Compound  Space group  Functional  Result
AgBiSF2  Cmcm  r2SCAN meta-GGA  EFG tensor eigenvalue Vzz for S -3.52 ×10²¹ V/m²; S quadrupolar asymmetry parameter ηQ 0.89; magnitude of e²qQ/h at the S site 5.90 MHz; highest zero-field quadrupole resonance frequency of the S nuclei 3.31 MHz; EFG tensor eigenvalue Vzz for F 4.38 ×10²¹ V/m²; F quadrupolar asymmetry parameter ηQ 0.72
PbCuCo2F8  Cmmm  r2SCAN+U  EFG tensor eigenvalue Vzz for Co -9.13 ×10²¹ V/m²; Co quadrupolar asymmetry parameter ηQ 0.16; magnitude of e²qQ/h at the Co site 92.7 MHz; highest zero-field quadrupole resonance frequency of the Co nuclei 19.8 MHz
Ba6PtAs2N  P21/c  r2SCAN+rVV10  EFG tensor eigenvalue Vzz for As -3.35 ×10²¹ V/m²; As quadrupolar asymmetry parameter ηQ 0.48; magnitude of e²qQ/h at the As site 25.2 MHz; highest zero-field quadrupole resonance frequency of the As nuclei 13.1 MHz; EFG tensor eigenvalue Vzz for N 1.01 ×10²¹ V/m²; N quadrupolar asymmetry parameter ηQ 0.88
LaAu2Al4  Pnma  r2SCAN meta-GGA  EFG tensor eigenvalue Vzz for La 7.55 ×10²¹ V/m²; La quadrupolar asymmetry parameter ηQ 0.71; magnitude of e²qQ/h at the La site 37.6 MHz; highest zero-field quadrupole resonance frequency of the La nuclei 7.62 MHz